Calculated properties

* Ca2InGe2 [P4/mbm, #127]: r²SCAN bulk resistivity times mean free path along the axis where the product is largest 24.5 ×10⁻¹⁶ Ω m²